Simulation summary

| Compound | Space group | System | Theory | S (600 K, doping 1e+18 cm⁻³) [μV K⁻¹] | S (600 K, doping 1e+19 cm⁻³) [μV K⁻¹] | S (600 K, doping 1e+20 cm⁻³) [μV K⁻¹] | S (600 K, doping 1e+21 cm⁻³) [μV K⁻¹] |
|---|---|---|---|---|---|---|---|
| double perovskite WMgLaNaO6 | C2/m | electrons | r2SCAN + spin-orbit coupling | -672 | -474 | -277 | -101 |